We ran r2SCAN meta-GGA on the silver bismuth oxide AgBi3O6 (space group #36) and found that its mean atoms-in-molecules (AIM) charge on Ag is 0.86 e, its mean atoms-in-molecules (AIM) charge on Bi is 2.04 e and its mean atoms-in-molecules (AIM) charge on O is -1.17 e.
We ran r2SCAN+U on the strontium manganese zirconium oxide Sr2MnZrO6 (space group #225) and found that its shear modulus G is 110 GPa, its elastic modulus (E) is 274 GPa, its lateral contraction ratio ν is 0.24, its density is 5.58 g/cm³, its bulk modulus of elasticity is 179 GPa and its universal elastic anisotropy index is 0.12.
We ran r2SCAN meta-GGA on tetragonal Mn3Ge (space group I4/mmm) and found that its net magnetic moment μ is 0.29 Bohr magnetons per atom. Experimentally, it has a saturation moment per atom of 0.23 μB (D0_22, 298 K, composition Mn3.4Ge).
We ran r2SCAN+rVV10 on Zr3IBr7 (space group P3m1) and found that its magnitude of the I quadrupole coupling constant is 188 MHz and its max. NQR freq. (I) is 56.3 MHz.